DFT results

a dielectric-dependent hybrid with spin–orbit coupling run on SrSnO3/Sr0.5Ca0.5HfO3 on SrSnO3(001) finished: valence band discontinuity ΔEv (positive if higher in the first layer) = -0.175 eV, theoretical Eg(first layer) = 4.281 eV, theoretical Eg(second layer) = 6.493 eV
a dielectric-dependent hybrid with spin–orbit coupling run on β-Ga₁.₇₅Al₀.₂₅O₃/β-Ga₀.₅Al₁.₅O₃ heterojunction, (−201) orientation, at the in-plane lattice constant of β-Al₁.₂₅Ga₀.₇₅O₃ (remark: this method failed a lab check: barrier for holes) finished: valence band discontinuity ΔEv (positive if higher in the first layer) = 0.381 eV